DFT results

At the rVV10 level, carbonyl sulphide in R3m, no. 160 (+2% biaxial strain in the (10-10) plane) shows an electron effective mass of 1.48 mₑ.
At the M11-L level, ordered Hg<sub>0.25</sub>Zn<sub>0.75</sub>S<sub>0.5</sub>Se<sub>0.5</sub> in P3m1, no. 156 shows an electron effective mass of 0.14 mₑ.
At the rev-vdW-DF2 level, AgPO2 in Pm (remark: doubtful) shows an electron effective mass of 0.68 mₑ.
At the r²SCAN level, Fe<sub>2</sub>KS<sub>2</sub> in I4/mmm, no. 139 shows an electron effective mass of 4.20 mₑ.
According to r²SCAN, ScYS<sub>3</sub> in Pnma, no. 62 has an electron effective mass of 1.40 mₑ.
According to GGA-PBEsol, Al<sub>7</sub>Sb<sub>5</sub>As<sub>2</sub> in R3m, no. 160 (+2% biaxial strain in the (0001) plane) has an electron effective mass of 0.18 mₑ.
According to r²SCAN, AuSbF<sub>6</sub> in Fm-3m, no. 225 has an electron effective mass of 0.51 mₑ.
According to rVV10, C<sub>2</sub>H<sub>6</sub>Cl<sub>5</sub>SeTa in Cmc2<sub>1</sub>, no. 36 (remark: doubtful) has an electron effective mass of 4.30 mₑ.
At the GGA-PBEsol level, ZnLi<sub>4</sub>N<sub>2</sub> in R-3m, no. 166 shows an electron effective mass of 0.63 mₑ.
According to r²SCAN-L, Cd<sub>2</sub>ZnMg<sub>3</sub>S<sub>4</sub>Se<sub>2</sub> in P1, no. 1 has an electron effective mass of 0.22 mₑ.
According to r²SCAN+rVV10, Tl3YNp2Se6 in C2/m has an electron effective mass of 0.53 mₑ.
According to GGA-PBEsol, CsRbLi2Br4 in Imm2 has an electron effective mass of 0.37 mₑ.